- Sc2MgAu4Sn in #166: DFT (r2SCAN) cell volume V (hexagonal axes) 455.0 Å³, number of formula units Z 3, volume per atom 18.96 Å³
- Ga4AlBi5 in Imm2: PET-OMat-S (machine-learned potential) cell volume V 676.9 Å³, number of formula units Z 2
- CrRh5Zn4 in #123: DFT (r2SCAN) cell volume V (Z = 1) 133.5 Å³
- tetraarsenic tetraselenide in #14: r2SCAN+rVV10 cell volume V (Z = 4) 860.5 Å³, volume per atom 26.89 Å³
- nickel monosilicide in #194: PET-OMat-S (machine-learned potential) cell volume V 61.11 Å³, number of formula units Z 2, volume per atom 15.28 Å³
- BaMgZnAs2 in #131: DFT (r2SCAN) cell volume V (10 atoms) 243.2 Å³
- NaAlSe2 in #160: r2SCAN-L cell volume V (hexagonal axes, 12 atoms) 253.9 Å³, volume per atom 21.16 Å³
- ordered Cd0.75Zn0.25Se0.5Te0.5 in #38: DFT (PBEsol) cell volume V (16 atoms) 471.8 Å³